Computed values

Formula	Space group	Case	Theory	Remark	Result
rhombohedral Sc<sub>2</sub>CF<sub>2</sub>	R-3m	-	r2SCAN+rVV10	-	layer electron affinity 3.70 eV; layer thickness between outermost nuclei 4.78 Å; layer strain when freed 0.0 %; layer spacing in the crystal 7.05 Å; shortest contact between layers 2.95 Å
rhombohedral Zr<sub>2</sub>CSb	R-3m	-	r²SCAN	-	volume 18 Å³/atom
trigonal Tl<sub>4</sub>Cs<sub>2</sub>O<sub>7</sub>	P-31m	-	r²SCAN	-	formation energy -1.0 eV/atom
Ag2AlInSe4	C2	-	PET-OMat-S (machine-learned potential)	-	volume 27 Å³/atom
orthorhombic AgSe	Cmcm	-	r2SCAN+rVV10	-	formation energy 0.0 eV/atom
tetragonal Al<sub>3</sub>CuP<sub>2</sub>Se<sub>2</sub>	P-4m2	holes	HSE06 with spin–orbit coupling	-	Seebeck coefficient at 600 K (doping 1e+18 per cm³) 716 μV/K; Seebeck coefficient at 600 K (doping 1e+19 per cm³) 518 μV/K; Seebeck coefficient at 600 K (doping 1e+20 per cm³) 324 μV/K; Seebeck coefficient at 600 K (doping 1e+21 per cm³) 147 μV/K
BaSrPdAl	R3m	-	r2SCAN+rVV10	-	mean Bader basin volume (Ba) 43.2 Å³; mean Bader basin volume (Sr) 40.0 Å³; mean Bader basin volume (Pd) 38.5 Å³; mean Bader basin volume (Al) 22.2 Å³
monoclinic Zn<sub>2</sub>MgO<sub>3</sub>	Cc	-	r²SCAN	signs depend on the cell's orientation	Pockels coefficient (r23) 1.16 pm/V; Pockels coefficient (r42) 1.09 pm/V; Pockels coefficient (r31) 0.05 pm/V; Pockels coefficient (r53) -0.02 pm/V
monoclinic YDyRb<sub>2</sub>Te<sub>4</sub>	P2/m	-	r2SCAN+rVV10 shifted to the HSE06 gap	4f levels left out	calculated onset above band gap 0.93 eV; onset of direct absorption at 10 per μm 2.95 eV; direct absorption at 589 nm 0.00 per μm; efficiency of an ideal solar cell 0.5 μm thick by direct absorption 3.8 %
triclinic NaCa<sub>2</sub>Si<sub>3</sub>O<sub>9</sub>H	P-1	Si self-interstitial (Si<sub>i</sub>)	r2SCAN with HSE06 band edges	-	zero phonon line (hole capture at charge +1) 4.56 eV; relaxation energy (hole capture at charge +1) 2.06 eV; mean phonon energy (hole capture at charge +1) 69 meV; lower bound on the Huang Rhys factor (hole capture at charge +1) 29.8; classical barrier to nonradiative capture (hole capture at charge +1) 0.76 eV; emission peak if radiative (hole capture at charge +1) 2.50 eV
monoclinic Pr<sub>2</sub>SrSi<sub>2</sub>S<sub>8</sub>	Cc	-	r²SCAN	-	shear modulus 17 GPa; Young's modulus 44 GPa
tetragonal RuFeBaP<sub>2</sub>	I-4m2	-	r²SCAN	metallic, and in good metals electrons carry most of the heat	bulk over shear modulus 1.85; longitudinal sound speed 4.78 km/s; transverse sound speed 2.68 km/s; mean sound speed 2.98 km/s; Debye temperature 330 K; minimum lattice thermal conductivity 0.78 W/(m K)
orthorhombic TiNiCsOF<sub>5</sub>	Imma	-	HSE06	-	calculated band gap 4.5 eV
SrZn2P2	P-3m1	(10-11) surface	r²SCAN	-	surface energy 0.5 J/m2
monoclinic PtZnLa<sub>2</sub>O<sub>6</sub>	P2<sub>1</sub>/c	O self-interstitial (O<sub>i</sub>)	r2SCAN with HSE06 band edges	further charges may be stable	transition level above valence band (0/-2) 2.19 eV; transition level below conduction band (0/-2) 1.16 eV
Ba4Mn2TaSbO11F	Cm	-	r²SCAN	-	largest atomic moment 3.89 μB; magnetisation 0.00 T; lead of parallel spins over the best other order -13 meV per magnetic atom
orthorhombic Cu<sub>4</sub>Pd<sub>3</sub>Mn	Immm	-	r²SCAN	metallic, and in good metals electrons carry most of the heat	bulk over shear modulus 2.80; longitudinal sound speed 4.91 km/s; transverse sound speed 2.41 km/s; mean sound speed 2.71 km/s; Debye temperature 341 K; minimum lattice thermal conductivity 0.97 W/(m K)
tetragonal Cu<sub>2</sub>Bi<sub>2</sub>O<sub>2</sub>SeS	P4mm	-	HSE06 with spin–orbit coupling	-	undoped carriers of each sign (600 K) 2.5e+16 per cm³; undoped carriers of each sign (900 K) 8e+17 per cm³
orthorhombic SnV<sub>2</sub>Nb	Ama2	-	r²SCAN	-	sizes of spin moments (with spin-orbit coupling, Nb) 0.19 μB; net spin moment (with spin-orbit coupling) 1.03 μB per formula unit
monoclinic Nb<sub>3</sub>BaO<sub>7</sub>N	Cm	-	r²SCAN	-	hole mass (along b) 0.79 m_e
orthorhombic B<sub>6</sub>NP<sub>5</sub>	Pmm2	biaxially strained by +3% in the (001) plane, cell otherwise fixed	r²SCAN	-	onset of strong absorption (10 per μm) 3.655 eV; reflectance at 589 nm 26.68 %; refractive index at 589 nm 3.136; extinction coefficient at 589 nm 0.047; refractive index at 193 nm 3.655; extinction coefficient at 193 nm 3.138
rhombohedral Sc<sub>8</sub>PTe<sub>3</sub>Se<sub>3</sub>	R-3m	-	r²SCAN	-	formation energy -1.4 eV/atom
monoclinic CrLuOS<sub>2</sub>	C2/m	-	r2SCAN shifted to the HSE06 gap	-	calculated onset above band gap 0.83 eV; onset of direct absorption at 10 per μm 2.59 eV; direct absorption at 589 nm 0.066 per μm; efficiency of an ideal solar cell 0.5 μm thick by direct absorption 10.5 %
tetragonal Au<sub>5</sub>YLa<sub>4</sub>	P4/mmm	-	r²SCAN	-	shear modulus 21.3 GPa; Young's modulus 58.3 GPa; Poisson ratio 0.37; density 10.4 g/cm³; hydrostatic bulk modulus 75.4 GPa; universal anisotropy index 0.03